Calculated properties

At the DFT (r2SCAN) level, Sc2MgHf2 (R-3m) shows an E_hull of 59 meV per atom, a cohesive energy Ec of 4.46 eV/atom, a DOS(EF) of 0.86 per eV per atom, an unenhanced Sommerfeld coefficient γ of 10.20 mJ/(mol K²), a ρ of 6.68 g/cm³ and a formation energy with SOC of 0.037 eV/atom.

At the r²SCAN+rVV10 level, SnP15 (P-1) shows an E_hull of 58 meV per atom, a cohesive energy Ec of 3.50 eV/atom, a DOS(EF) of 0.12 per eV per atom, an unenhanced Sommerfeld coefficient γ of 4.6 mJ/(mol K²), a ρ of 2.84 g/cm³ and a formation energy with SOC of 0.047 eV/atom.

According to DFT (r2SCAN), CaHf4Ir5 (P4/mmm) has an E_hull of 45 meV per atom, a cohesive energy Ec of 7.21 eV/atom, a DOS(EF) of 0.58 per eV per atom, an unenhanced Sommerfeld coefficient γ of 13.6 mJ/(mol K²), a ρ of 15.7 g/cm³ and a formation energy with SOC of -0.894 eV/atom.

As measured, SbAs (hexagonal, R-3m) has a density of 6 g/cm³ (298 K). According to r²SCAN+rVV10, antimony arsenide (SbAs) (R-3m) has an E_hull of 13 meV per atom, a cohesive energy Ec of 2.93 eV/atom, a DOS(EF) of 0.07 per eV per atom, an unenhanced Sommerfeld coefficient γ of 0.32 mJ/(mol K²), a ρ of 6.25 g/cm³ and a formation energy with SOC of 0.003 eV/atom.

According to DFT (r2SCAN), Ba3Ir2Sn4 (C2/m) has an E_hull of 56 meV per atom, a cohesive energy Ec of 4.31 eV/atom, a DOS(EF) of 0.53 per eV per atom, an unenhanced Sommerfeld coefficient γ of 11.34 mJ/(mol K²), a ρ of 7.77 g/cm³ and a formation energy with SOC of -0.593 eV/atom.

According to DFT (r2SCAN), Ag3Al4 (R3m) has an E_hull of 22 meV per atom, a cohesive energy Ec of 3.30 eV/atom, a DOS(EF) of 0.24 per eV per atom, an unenhanced Sommerfeld coefficient γ of 3.92 mJ/(mol K²) and a ρ of 6.23 g/cm³.

According to r²SCAN+rVV10, PdAuBi4 (P21/c) has an E_hull of 18 meV per atom, a cohesive energy Ec of 3.18 eV/atom, a DOS(EF) of 0.52 per eV per atom, an unenhanced Sommerfeld coefficient γ of 7.32 mJ/(mol K²), a ρ of 11.86 g/cm³ and a formation energy with SOC of -0.078 eV/atom.

According to DFT (r2SCAN), Zr4RuPd (Cmmm) has an E_hull of 38 meV per atom, a cohesive energy Ec of 5.97 eV/atom, a DOS(EF) of 0.73 per eV per atom, an unenhanced Sommerfeld coefficient γ of 10.38 mJ/(mol K²) and a ρ of 8.11 g/cm³.